Calculated properties

Task: estimate the HSE06, with r²SCAN's spin-orbit correction result for monoclinic VScTe2O8 [#14].
Answer: theoretical band gap in the photodiode 3.99 eV